Calculations on Si4Sn3Ge (space group P1) with r²SCAN yield a computed band gap of 0.49 eV. With r²SCAN, we obtain for In2CoLa6C (space group No. 148) an interband ε2 (0.5 eV) of 43, an interband ε2 (0.75 eV) of 45, an interband ε2 (1 eV) of 35, an interband ε2 (1.25 eV) of 26, an interband ε2 (1.5 eV) of 20 and an interband ε2 (2 eV) of 20. Calculations on CuMgLaP2 (space group No. 156) with r²SCAN yield an isochoric specific heat at 298 K of 0.395 J/(g K). With dielectric-dependent PBE0, we obtain for the amorphous Al0.5Ca0.5O0.91N0.23/Si3Ge heterojunction (remark: a learned potential made the glass; this method failed its lab check) a computed insulator gap of 4.317 eV. Calculations on LiCsCl2 (space group No. 129) with r2SCAN+rVV10 and r2SCAN yield a strongest Raman line of 135 cm-1, a strongest Raman line percent of area of 55, a strongest Raman line efficiency of 17 ×10⁻⁹ per cm per sr, a total Raman efficiency of 31 ×10⁻⁹ per cm per sr and a mean electronic permittivity of 2.58. With r²SCAN, we obtain for LiNaHSiB3O8 (space group No. 14) a hole mass (at 7° from [10−1]) of 8.8 m_e, a hole mass (at 2° from [101]) of 12 m_e and a hole mass (along b) of 21 m_e. Calculations on SiGe7 (space group P-4m2) (-2% uniaxial strain along [110]) with r²SCAN (remark: without LO-TO splitting) yield a top optical phonon of 404 cm-1. With r2SCAN+rVV10, we obtain for I41/amd YSi2(103) on I41md NbP(103) a work of separation of 1.97 J/m², a shortest distance across of 2.30 Å and a contact potential of -0.68 eV. With r²SCAN, we obtain for Au2Sr5O8 (space group No. 139) (at 600 K) a frequency below which heat is carried in 100 nm grains (50%) of 66 cm-1 and a frequency below which heat is carried in 100 nm grains (90%) of 314 cm-1. With r2SCAN+U, we obtain for MnLaSbO6 (space group No. 149) a shear modulus of 61.0 GPa, a Young's modulus of 161 GPa, a Poisson ratio of 0.32, a density of 5.74 g/cm³, a hydrostatic bulk modulus of 147 GPa and a universal anisotropy index of 0.84. With r²SCAN, we obtain for Ru2CoZrB (space group No. 123) a resistivity times mean free path along worst axis of 20.0 ×10⁻¹⁶ Ω m². Calculations on Si incorporated on the Ga sublattice (next to 3 As and 1 P) in Ga3In5PAs7 (space group No. 25) (1 in 6) with GGA-PBEsol (remark: doubtful) yield a substitution energy of 1.01 eV. With r²SCAN, we obtain for TiY3Na4S8 (space group No. 166) a distance to the next valence band of its spin of 1.41 eV. With HSE06+SOC, we obtain for Al0.5625Ga0.4375Sb/Al0.0625Ga0.9375Sb on AlP0.0625Sb0.9375(001) an electron barrier from the first layer into the second of -0.389 eV, a hole barrier from the first layer into the second of -0.225 eV, a computed first layer's gap of 1.235 eV and a computed second layer's gap of 0.621 eV. Calculations on holes in TmAgSi (space group P-62m) with r2SCAN+SOC (remark: The undoped crystal's own electrons and holes change the coefficient by 10 μV/K or more up to 10²¹ per cm³ at 300 K, up to 10²¹ at 600 K and up to 10²¹ at 900 K, and the second set's often at heavier doping and lower temperature too. Those values, of which some even have their sign reversed, hang on the overlap, and on giving electrons and holes the same relaxation time. r2SCAN can close a real gap. In the DFT code and without spin-orbit coupling, HSE06 gives these bands no gap) yield a highest power factor over relaxation time (300 K) of 4.1 ×10¹⁰ W/(m K² s), a highest power factor over relaxation time (600 K) of 9.3 ×10¹⁰ W/(m K² s) and a highest power factor over relaxation time (900 K) of 14 ×10¹⁰ W/(m K² s). With r²SCAN, we obtain for TbNi4Cd (space group F-43m) a nearest neighbours (Ni–Ni) of 2.44 Å, a nearest neighbours (Ni–Cd) of 2.89 Å and a nearest neighbours (Tb–Ni) of 2.89 Å. With r²SCAN, we obtain for Ba2Hf7O16 (space group R-3) a shear modulus of 90.2 GPa, a Young's modulus of 235 GPa, a Poisson ratio of 0.30, a density of 9.14 g/cm³, a hydrostatic bulk modulus of 196 GPa and a universal anisotropy index of 0.27. With r2SCAN+SOC, we obtain for electrons in Ba2BiTaO6 (space group C2/m) a Seebeck coefficient at 300 K (doping 1e+18 per cm³) of -419 μV/K, a Seebeck coefficient at 300 K (doping 1e+19 per cm³) of -231 μV/K, a Seebeck coefficient at 300 K (doping 1e+20 per cm³) of -115 μV/K and a Seebeck coefficient at 300 K (doping 1e+21 per cm³) of -50 μV/K. With r2SCAN+rVV10 shifted to the HSE06 gap, we obtain for Rb2N2Cl (space group C2/m) a refractive index at long wavelengths of 2.05, an electronic permittivity of 4.22, a refractive index at 589 nm of 2.39, a birefringence at long wavelengths of 0.928, a birefringence at 589 nm of 4.125 and an onset of direct absorption at 1 per μm of 1.80 eV. With r²SCAN, we obtain for Pd8Mn2Hf (space group No. 12) a states at Fermi level with spin-orbit coupling of 0.45 per eV per atom. With GGA-PBEsol, we obtain for InGa4AlSb6 (space group Cm) an energy of formation of -0.10 eV/atom. Calculations on C6H5IN2O2 (space group No. 2) with r2SCAN+rVV10 yield an energy of formation of -0.06 eV/atom. Calculations on PtIrMg6Sr2 (space group No. 225) with r²SCAN yield a permittivity at 633 nm (ε1) of 6.4 and a permittivity at 633 nm (ε2) of 16. Calculations on Nb incorporated on the W sublattice in Ti2WO6 (space group No. 21) (1 in 4) with optB88-vdW (remark: doubtful: it includes the strain energy of another functional's geometry) yield a substitution energy of -3.02 eV. With HSE12, we obtain for MgSnF6 (space group R-3) a computed band gap of 8.39 eV. Calculations on ZnCaSrSbAs (space group No. 36) with r2SCAN+rVV10 yield a computed least direct gap of 0.67 eV and a computed band gap with spin-orbit coupling of 0.56 eV. With r²SCAN, we obtain for ZnPt9Ti2 (space group No. 123) a resistivity times mean free path along worst axis of 17.0 ×10⁻¹⁶ Ω m². With OFR2, we obtain for Au2V (space group No. 63) a spin moment of V of 1.96 μB. With DFT-LDA, we obtain for Al3ZnSc2 (space group No. 194) a computed band gap of 0.00 eV. With r2SCAN+D3(BJ), we obtain for C5FeO5 (space group C2/c) a lowest optical phonon at the zone centre (negative if imaginary) of 34.27 cm⁻¹. With MACE-MPA-0 (machine-learned potential), we obtain for Bi2Te3O10 (space group C2/c) (-1.5% biaxial strain in the (001) plane) (remark: doubtful: it relaxed to a cell whose proportions differ from the given one's by over 8%) a volume of 17.2 Å³/atom. Calculations on trirutile Ta2ZnO6 (+0.5% biaxial strain in the (100) plane) with HSE06+BSE yield a reflectance at 589 nm of 16.89 % and a refractive index at 589 nm of 2.395.